- Ca2FePdO6 [P2_1/c, monoclinic]: r²SCAN+U shear modulus G 59 GPa
- SrCa5S6 [C2/m, monoclinic]: r2SCAN shear modulus G 41.3 GPa, Young's modulus 101 GPa, Poisson's ratio ν 0.22, calculated density 2.79 g cm⁻³, bulk modulus under hydrostatic loading 59.5 GPa, A_U 0.27
- Sn2TeSe [Pmc21]: r²SCAN+rVV10 shear modulus G 18 GPa, Young's modulus 44 GPa
- CaLaPtZn [Amm2, orthorhombic]: r2SCAN shear modulus G 21.5 GPa, Young's modulus 57.4 GPa, Poisson's ratio ν 0.33, calculated density 7.20 g cm⁻³, bulk modulus under hydrostatic loading 56.2 GPa, A_U 0.49
- Y4Ni3Zn [Pmm2]: r2SCAN shear modulus G 22.0 GPa, Young's modulus 60.0 GPa, Poisson's ratio ν 0.37, calculated density 5.96 g cm⁻³, bulk modulus under hydrostatic loading 74.5 GPa, A_U 0.72
- Y4RhGa3 [Pmm2]: r2SCAN shear modulus G 28.3 GPa, Young's modulus 75.4 GPa, Poisson's ratio ν 0.33, calculated density 5.97 g cm⁻³, bulk modulus under hydrostatic loading 75.2 GPa, A_U 1.2
- DyCu4Ag [F-43m, cubic]: PBEsol shear modulus G 48 GPa, Young's modulus 128 GPa
- Rb(HNO3)2(NO3) [P1, triclinic]: r²SCAN+rVV10 shear modulus G 5 GPa, Young's modulus 13 GPa